Calculations on CdHf(BO3)2 (R-3) with r2SCAN shifted to the HSE06 gap yield an absorption threshold for vertical transitions at α = 1 μm⁻¹ of 6.37 eV, a calculated absorption onset energy minus bandgap of 0.66 eV, an absorption threshold for vertical transitions at α = 10 μm⁻¹ of 6.77 eV, a coefficient of direct absorption for 589 nm light of 0.00 per μm and a photovoltaic efficiency limit of a 0.5 μm film from direct optical transitions of 0.0 %.

With r2SCAN shifted to the HSE06 gap+SOC, we obtain for monoclinic PbHf(AsO4)2 (C2/m, No. 12) an absorption threshold for vertical transitions at α = 1 μm⁻¹ of 5.18 eV, a calculated absorption onset energy minus bandgap of 0.09 eV, an absorption threshold for vertical transitions at α = 10 μm⁻¹ of 5.34 eV, a coefficient of direct absorption for 589 nm light of 0.00 per μm and a photovoltaic efficiency limit of a 0.5 μm film from direct optical transitions of 0.0 %.

With r2SCAN+U shifted to the HSE06 gap, we obtain for Rb2UCl5 (Pnma) an absorption threshold for vertical transitions at α = 1 μm⁻¹ of 3.29 eV, a calculated absorption onset energy minus bandgap of 0.00 eV, an absorption threshold for vertical transitions at α = 10 μm⁻¹ of 3.87 eV, a coefficient of direct absorption for 589 nm light of 0.00 per μm and a photovoltaic efficiency limit of a 0.5 μm film from direct optical transitions of 2.2 %.

With r2SCAN+rVV10 shifted to the HSE06 gap, we obtain for RbAgH2Cl4 (I222) an absorption threshold for vertical transitions at α = 1 μm⁻¹ of 5.37 eV, a calculated absorption onset energy minus bandgap of 0.57 eV, an absorption threshold for vertical transitions at α = 10 μm⁻¹ of 6.18 eV, a coefficient of direct absorption for 589 nm light of 0.00 per μm and a photovoltaic efficiency limit of a 0.5 μm film from direct optical transitions of 0.0 %.

With r2SCAN+rVV10 shifted to the HSE06 gap, we obtain for CuBr2·4H2O (P21/c) an absorption threshold for vertical transitions at α = 1 μm⁻¹ of 2.90 eV, a calculated absorption onset energy minus bandgap of 0.03 eV, an absorption threshold for vertical transitions at α = 10 μm⁻¹ of 2.96 eV, a coefficient of direct absorption for 589 nm light of 0.00 per μm and a photovoltaic efficiency limit of a 0.5 μm film from direct optical transitions of 5.8 %.

Calculations on triclinic SrCu(SO4)2 (P-1, No. 2) with r2SCAN shifted to the HSE06 gap yield an absorption threshold for vertical transitions at α = 1 μm⁻¹ of 4.16 eV, a calculated absorption onset energy minus bandgap of 0.05 eV, an absorption threshold for vertical transitions at α = 10 μm⁻¹ of 5.25 eV, a coefficient of direct absorption for 589 nm light of 0.00 per μm and a photovoltaic efficiency limit of a 0.5 μm film from direct optical transitions of 0.0 %.

With r2SCAN shifted to the HSE06 gap, we obtain for orthorhombic barium titanate (BaTiO3) (C2221, No. 20) an absorption threshold for vertical transitions at α = 1 μm⁻¹ of 4.00 eV, a calculated absorption onset energy minus bandgap of 0.40 eV, an absorption threshold for vertical transitions at α = 10 μm⁻¹ of 4.33 eV, a coefficient of direct absorption for 589 nm light of 0.00 per μm and a photovoltaic efficiency limit of a 0.5 μm film from direct optical transitions of 0.1 %.

Calculations on AgHfVO5 (C2/c) with r2SCAN shifted to the HSE06 gap yield an absorption threshold for vertical transitions at α = 1 μm⁻¹ of 3.70 eV, a calculated absorption onset energy minus bandgap of 0.23 eV, an absorption threshold for vertical transitions at α = 10 μm⁻¹ of 3.80 eV, a coefficient of direct absorption for 589 nm light of 0.00 per μm and a photovoltaic efficiency limit of a 0.5 μm film from direct optical transitions of 0.6 %.

Calculations on monoclinic C6H4CuN6O2 (P21/m, No. 11) with r2SCAN+rVV10 shifted to the HSE06 gap yield an absorption threshold for vertical transitions at α = 1 μm⁻¹ of 3.96 eV, a calculated absorption onset energy minus bandgap of 0.05 eV, an absorption threshold for vertical transitions at α = 10 μm⁻¹ of 4.03 eV, a coefficient of direct absorption for 589 nm light of 0.00 per μm and a photovoltaic efficiency limit of a 0.5 μm film from direct optical transitions of 0.0 %.

Calculations on orthorhombic Sn7GeO16 (Immm, No. 71) with r2SCAN shifted to the HSE06 gap yield an absorption threshold for vertical transitions at α = 1 μm⁻¹ of 3.62 eV, a calculated absorption onset energy minus bandgap of 0.79 eV, an absorption threshold for vertical transitions at α = 10 μm⁻¹ of 4.89 eV, a coefficient of direct absorption for 589 nm light of 0.00 per μm and a photovoltaic efficiency limit of a 0.5 μm film from direct optical transitions of 0.7 %.

With r2SCAN+rVV10 shifted to the HSE06 gap, we obtain for triclinic C11H10N2O5 (P-1, No. 2) an absorption threshold for vertical transitions at α = 1 μm⁻¹ of 3.63 eV, a calculated absorption onset energy minus bandgap of 0.07 eV, an absorption threshold for vertical transitions at α = 10 μm⁻¹ of 4.24 eV, a coefficient of direct absorption for 589 nm light of 0.00 per μm and a photovoltaic efficiency limit of a 0.5 μm film from direct optical transitions of 0.7 %.

Calculations on orthorhombic pentasodium aluminate (Na5AlO4) (Pbca, No. 61) with r2SCAN shifted to the HSE06 gap yield an absorption threshold for vertical transitions at α = 1 μm⁻¹ of 4.60 eV, a calculated absorption onset energy minus bandgap of 0.43 eV, an absorption threshold for vertical transitions at α = 10 μm⁻¹ of 5.05 eV, a coefficient of direct absorption for 589 nm light of 0.00 per μm and a photovoltaic efficiency limit of a 0.5 μm film from direct optical transitions of 0.0 %.